{"formula": "BaCaF4", "sg": "R-3m", "xc": "PBE+D3(BJ)", "unit cell volume (hexagonal axes) [Å³]": 304.2, "number of atoms in the cell": 18}
{"formula": "tetragonal CeRhAl4Si2 (cerium rhodium aluminum silicide)", "sg": "P4/mmm", "xc": "r²SCAN", "unit cell volume [Å³]": 142.6, "number of formula units Z": 1}
{"formula": "trigonal NbSe2Te2W", "sg": "P3m1", "xc": "PBE+D3(BJ)", "unit cell volume [Å³]": 134.8, "number of formula units Z": 1, "volume per atom [Å³]": 22.47}
{"formula": "triclinic F3OSb", "sg": "P-1", "xc": "r2SCAN+rVV10", "unit cell volume (Z = 4) [Å³]": 306.0}
{"formula": "monoclinic Pb2SeTe", "sg": "Pm", "xc": "r2SCAN+rVV10", "unit cell volume [Å³]": 128.6, "number of formula units Z": 1}
{"formula": "orthorhombic TaNbGe (tantalum niobium germanide)", "sg": "Fmmm", "xc": "PBEsol", "unit cell volume [Å³]": 398.0, "number of formula units Z": 8}
{"formula": "monoclinic HfV2TiSi8 (hafnium vanadium titanium silicide)", "sg": "Cm", "xc": "MACE-MPA-0 (machine-learned potential)", "unit cell volume [Å³]": 338.2, "number of formula units Z": 2}
{"formula": "orthorhombic AgHS", "sg": "Aem2", "xc": "HSE06+D3", "unit cell volume (12 atoms) [Å³]": 228.9, "volume per atom [Å³]": 19.08}
{"formula": "monoclinic F3Li2NaO3W", "sg": "P21/m", "xc": "r2SCAN+rVV10", "unit cell volume [Å³]": 228.2, "number of formula units Z": 2}
{"formula": "BaNi2Al9", "sg": "P6/mmm", "xc": "r²SCAN", "unit cell volume (12 atoms) [Å³]": 214.1}
{"formula": "orthorhombic Mn-Fe-Ni compound MnFeNi6", "sg": "Cmmm", "xc": "MACE-MPA-0 (machine-learned potential)", "unit cell volume [Å³]": 361.5, "number of atoms in the cell": 32}
{"formula": "tetragonal ordered Sc0.25In0.25Al0.5N", "sg": "P4/mmm", "xc": "PET-OMat-S+D3(BJ) (machine-learned potential)", "unit cell volume (8 atoms) [Å³]": 82.81}
{"formula": "orthorhombic Fe-Co compound Fe3Co", "sg": "Cmmm", "xc": "MEAM (force field)", "unit cell volume (Z = 2) [Å³]": 92.52}
{"formula": "trigonal CPbSiSn", "sg": "P3m1", "xc": "rev-vdW-DF2", "unit cell volume [Å³]": 165.0, "number of atoms in the cell": 8, "volume per atom [Å³]": 20.62}
{"formula": "triclinic Os2AlInO8 (osmium aluminum indium oxide)", "sg": "P-1", "xc": "r²SCAN", "remark": "doubtful", "unit cell volume [Å³]": 129.6, "number of formula units Z": 1}
{"formula": "tetragonal Ra2FeTaO6 (radium iron tantalum oxide)", "sg": "P4/mmm", "xc": "PBE+U", "unit cell volume [Å³]": 299.0, "number of atoms in the cell": 20}